First-principles data

When holes in AsPO5 in No. 15 is calculated with HSE06 + spin-orbit coupling, the Seebeck coefficient at 300 K (doping 1e+18 per cm³) is 682 μV/K, the Seebeck coefficient at 300 K (doping 1e+19 per cm³) is 485 μV/K, the Seebeck coefficient at 300 K (doping 1e+20 per cm³) is 294 μV/K and the Seebeck coefficient at 300 K (doping 1e+21 per cm³) is 146 μV/K. We ran HSE06 + spin-orbit coupling on electron carriers in ReO3-type aluminum trifluoride and found that its Seebeck coefficient at 300 K (doping 1e+18 per cm³) is -418 μV/K, its Seebeck coefficient at 300 K (doping 1e+19 per cm³) is -226 μV/K and its Seebeck coefficient at 300 K (doping 1e+20 per cm³) is -76 μV/K.